First-principles data

C<sub>19</sub>H<sub>13</sub>BrO in P-1, triclinic was studied in r2SCAN+rVV10, where its E(VB) − E(VB−1) equals 0.00 eV. Within DFT (r2SCAN), AgPdF<sub>3</sub> in P2<sub>1</sub>/m, monoclinic is found to have an E(VB) − E(VB−1) of 0.22 eV. NaBa<sub>4</sub>Al<sub>2</sub>B<sub>8</sub>O<sub>18</sub>Br<sub>3</sub> in P4<sub>2</sub>nm, tetragonal was studied in DFT (r2SCAN), where its E(VB) − E(VB−1) equals 0.00 eV. Within DFT (r2SCAN), Ba<sub>2</sub>RhNbO<sub>6</sub> in Fm-3m, cubic is found to have an E(VB) − E(VB−1) of 0.00 eV. BiAs<sub>3</sub>S<sub>6</sub> in P2<sub>1</sub>/m, monoclinic was studied in r2SCAN+rVV10, where its E(VB) − E(VB−1) equals 0.14 eV. Tl<sub>2</sub>GeIBr<sub>3</sub> in I4mm, tetragonal was studied in r2SCAN+rVV10, where its E(VB) − E(VB−1) equals 1.86 eV. Within DFT (r2SCAN), Li<sub>3</sub>AuSe<sub>2</sub> in Ibam, orthorhombic is found to have an E(VB) − E(VB−1) of 0.24 eV. CsKMoSe4 in P21/m was studied in r2SCAN+rVV10, where its E(VB) − E(VB−1) equals 0.01 eV. Within r2SCAN+rVV10, CsLaIn<sub>2</sub>Cl<sub>6</sub> in R3, rhombohedral is found to have an E(VB) − E(VB−1) of 0.24 eV. Within DFT (r2SCAN), Ag<sub>3</sub>PO<sub>4</sub> in R3c, rhombohedral is found to have an E(VB) − E(VB−1) of 0.21 eV. K<sub>3</sub>PtIn<sub>3</sub>O<sub>8</sub> in R-3m, rhombohedral was studied in DFT (r2SCAN), where its E(VB) − E(VB−1) equals 0.00 eV. Within DFT (r2SCAN), Li2Mo4O13 in P-1 is found to have an E(VB) − E(VB−1) of 0.05 eV. Within DFT (r2SCAN), SrAu<sub>2</sub>(SO<sub>4</sub>)<sub>4</sub> in C2/m, monoclinic is found to have an E(VB) − E(VB−1) of 0.09 eV. Ra2ZnN2 in I4/mmm was studied in DFT (r2SCAN), where its E(VB) − E(VB−1) equals 0.06 eV. CsScSe2 in R-3m was studied in r2SCAN+rVV10, where its E(VB) − E(VB−1) equals 0.00 eV. Within DFT (r2SCAN), Cu<sub>2</sub>C<sub>3</sub>N<sub>3</sub>H<sub>3</sub>I<sub>2</sub> in Cmc2<sub>1</sub>, orthorhombic is found to have an E(VB) − E(VB−1) of 0.01 eV. CaHgGa<sub>2</sub>Cl<sub>8</sub> in R-3, rhombohedral was studied in r2SCAN+rVV10, where its E(VB) − E(VB−1) equals 1.86 eV. Within DFT (r2SCAN), RbLuMo<sub>2</sub>O<sub>8</sub> in P-3m1, trigonal is found to have an E(VB) − E(VB−1) of 0.00 eV. RbAcPdO<sub>3</sub> in C2/m, monoclinic was studied in DFT (r2SCAN), where its E(VB) − E(VB−1) equals 0.22 eV. Within r2SCAN+rVV10, In<sub>2</sub>GaAlSe<sub>6</sub> in C2/c, monoclinic is found to have an E(VB) − E(VB−1) of 0.01 eV. Within DFT (r2SCAN), RbZn<sub>4</sub>SbO<sub>7</sub> in P6<sub>3</sub>mc, hexagonal is found to have an E(VB) − E(VB−1) of 0.00 eV. SrCaMgP<sub>2</sub> in Cmc2<sub>1</sub>, orthorhombic was studied in r2SCAN+rVV10, where its E(VB) − E(VB−1) equals 0.14 eV. Within DFT (r2SCAN), RbTlPb<sub>2</sub>F<sub>6</sub> in Amm2, orthorhombic is found to have an E(VB) − E(VB−1) of 0.92 eV. Within DFT (r2SCAN), Ra<sub>2</sub>HgSn in Fm-3m, cubic is found to have an E(VB) − E(VB−1) of 0.51 eV.